{"compound": "BaMgZn2Ge2", "space_group": "P-3m1", "method": "HSE06", "computed energy gap [eV]": 0.00}
{"compound": "Cu3AsS3Se", "space_group": "#8", "method": "MS-PBEl", "DOS within ~0.4 eV of E_F [states/eV per atom]": 0.227}